Calculated properties

Al3BNP3 in Cm / HSE06 / cell volume (Z = 2): 248.4 Å³
Ge2P2Te5 in P-3m1 / r2SCAN+rVV10+SOC / cell volume (9 atoms): 236.0 Å³
TaIr in Pnma / r²SCAN / cell volume: 129.8 Å³ / number of atoms in the cell: 8
MgHg₃SeTe₃ in P1 / PET-MAD-S 1.6+D3(BJ) (machine-learned potential) / cell volume: 264.2 Å³ / number of atoms in the cell: 8
BiSb₂Te₄ in R3̄m / BEEF-vdW / cell volume (hexagonal axes): 738.5 Å³ / number of atoms in the cell: 21
Cu4Zn2SiGeSe6Te2 in Pm / GAM / cell volume: 400.5 Å³ / number of formula units Z: 1 / volume per atom: 25.03 Å³
Fe₂Al₂Si₃ in P1 / r²SCAN / cell volume: 201.3 Å³ / number of atoms in the cell: 14
rocksaline MgMoN₂ / r2SCAN+SOC / cell volume: 77.16 Å³ / number of formula units Z: 2 / volume per atom: 9.645 Å³